First-principles data

Ag3Sn with Au on 9 of 18 Ag sites and Pb on 1 of 6 Sn sites / r²SCAN / ΔV/V on formation from the elements -4.51 % / formation enthalpy ΔH_f -0.0512 eV/atom / reaction energy for formation from competing phases 0.037 eV/atom
Ag3Sn with Zn on 4 of 18 Ag sites / r²SCAN / ΔV/V on formation from the elements -4.12 % / formation enthalpy ΔH_f 0.0265 eV/atom / reaction energy for formation from competing phases 0.045 eV/atom
Ag9In4 with Zn on 7 of 36 Ag sites / r²SCAN / ΔV/V on formation from the elements -5.64 % / formation enthalpy ΔH_f -0.0316 eV/atom / reaction energy for formation from competing phases 0.018 eV/atom
Cu₁₁Sb₃ with 11 of 22 Cu atoms replaced by Ni and 1 of 6 Sb atoms by Pb / r²SCAN / ΔV/V on formation from the elements -15.5 % / formation enthalpy ΔH_f -0.00193 eV/atom / reaction energy for formation from competing phases 0.089 eV/atom
solid NiSn / r²SCAN / ΔV/V on formation from the elements -10.7 % / formation enthalpy ΔH_f -52.6 kJ/mol / reaction energy for formation from competing phases -3.6 kJ/mol
Pd2In with Au on 8 of 16 Pd sites and Zn on 4 of 8 In sites / r²SCAN / ΔV/V on formation from the elements -6.68 % / formation enthalpy ΔH_f -0.397 eV/atom / reaction energy for formation from competing phases -0.00061 eV/atom
NiSn with 2/10 of the Ni sublattice occupied by Co / r²SCAN / ΔV/V on formation from the elements -10.5 % / formation enthalpy ΔH_f -0.207 eV/atom / reaction energy for formation from competing phases 0.019 eV/atom
PtIn₂ with 6/14 of the In sublattice occupied by Pb / r²SCAN / ΔV/V on formation from the elements -1.94 % / formation enthalpy ΔH_f -0.435 eV/atom / reaction energy for formation from competing phases 0.0103 eV/atom
Cu₉In₄ with 7/36 of the Cu sublattice occupied by Zn / r²SCAN (remark: it fails the test of stability) / ΔV/V on formation from the elements -9.06 % / formation enthalpy ΔH_f -0.0122 eV/atom / reaction energy for formation from competing phases 0.040 eV/atom
Pd₃Bi with 5/24 of the Pd sublattice occupied by Fe / r²SCAN (remark: it fails the test of stability) / ΔV/V on formation from the elements -14.0 % / formation enthalpy ΔH_f -0.123 eV/atom / reaction energy for formation from competing phases 0.10 eV/atom
Cu₃Al with 4 of 18 Cu atoms replaced by Fe and 2 of 6 Al atoms by Zn / r²SCAN (remark: it fails the test of stability) / ΔV/V on formation from the elements -2.91 % / formation enthalpy ΔH_f -0.0904 eV/atom / reaction energy for formation from competing phases 0.0622 eV/atom
CuSn with 4 of 10 Cu atoms replaced by Pt and 2 of 10 Sn atoms by In / r²SCAN / ΔV/V on formation from the elements -4.29 % / formation enthalpy ΔH_f -0.319 eV/atom / reaction energy for formation from competing phases 0.018 eV/atom
Au₇In₃ with 13 of 42 Au atoms replaced by Pt and 5 of 18 In atoms by Bi / r²SCAN (remark: it fails the test of stability) / ΔV/V on formation from the elements -7.29 % / formation enthalpy ΔH_f -0.1853 eV/atom / reaction energy for formation from competing phases 0.0831 eV/atom
AuSn₂ with 4/16 of the Sn sublattice occupied by Zn / r²SCAN (remark: it fails the test of stability) / ΔV/V on formation from the elements 5.01 % / formation enthalpy ΔH_f -0.115 eV/atom / reaction energy for formation from competing phases 0.061 eV/atom
solid PdZn / r²SCAN / ΔV/V on formation from the elements -5.14 % / formation enthalpy ΔH_f -116.2 kJ/mol / reaction energy for formation from competing phases -46 kJ/mol / Young's modulus 163 GPa / volume modulus of elasticity 160 GPa / modulus of rigidity 61 GPa
Co₂Al₉ with 1 of 4 Co atoms replaced by Fe and 1 of 18 Al atoms by Pb / r²SCAN (remark: it fails the test of stability) / ΔV/V on formation from the elements -3.08 % / formation enthalpy ΔH_f -0.190 eV/atom / reaction energy for formation from competing phases 0.064 eV/atom
Ag9In4 with Zn on 7 of 36 Ag sites and Sb on 3 of 16 In sites / r²SCAN (remark: it fails the test of stability) / ΔV/V on formation from the elements -4.89 % / formation enthalpy ΔH_f 0.00188 eV/atom / reaction energy for formation from competing phases 0.074 eV/atom
Co₃Sn₂ with 3/8 of the Sn sublattice occupied by Zn / r²SCAN (remark: it fails the test of stability) / ΔV/V on formation from the elements -6.11 % / formation enthalpy ΔH_f 0.0748 eV/atom / reaction energy for formation from competing phases 0.0933 eV/atom
Ag₃Sn with 3/6 of the Sn sublattice occupied by Al / r²SCAN / ΔV/V on formation from the elements -3.55 % / formation enthalpy ΔH_f -0.0153 eV/atom / reaction energy for formation from competing phases -0.0027 eV/atom
CuSn with 3 of 10 Cu atoms replaced by Pt and 2 of 10 Sn atoms by Bi / r²SCAN / ΔV/V on formation from the elements -6.29 % / formation enthalpy ΔH_f -0.207 eV/atom / reaction energy for formation from competing phases 0.038 eV/atom
Cu₆Sn₅ with 2 of 12 Cu atoms replaced by Ag and 2 of 10 Sn atoms by Sb / r²SCAN / ΔV/V on formation from the elements -5.63 % / formation enthalpy ΔH_f -0.00197 eV/atom / reaction energy for formation from competing phases 0.035 eV/atom
Cu₃Sb with 2/6 of the Sb sublattice occupied by Bi / r²SCAN / ΔV/V on formation from the elements -10.3 % / formation enthalpy ΔH_f 0.135 eV/atom / reaction energy for formation from competing phases 0.13 eV/atom
Au5Sn with Zn on 8 of 20 Au sites and In on 2 of 4 Sn sites / r²SCAN (remark: it fails the test of stability) / ΔV/V on formation from the elements 1.22 % / formation enthalpy ΔH_f -0.149 eV/atom / reaction energy for formation from competing phases 0.073 eV/atom
Cu₆Sn₅ with 6 of 12 Cu atoms replaced by Ag and 5 of 10 Sn atoms by In / r²SCAN / ΔV/V on formation from the elements -2.31 % / formation enthalpy ΔH_f -0.0244 eV/atom / reaction energy for formation from competing phases 0.027 eV/atom